Computed values

C$_{12}$H$_{14}$CaN$_{8}$ (space group P2$_{1}$/c, no. 14) | r2SCAN+rVV10 shifted to the HSE06 gap | index of refraction for 589 nm light polarized perpendicular to the bc-plane: 1.68 | RI at 589 nm (along c): 1.74 | refractive index for 589 nm light polarised parallel to the b-axis: 1.75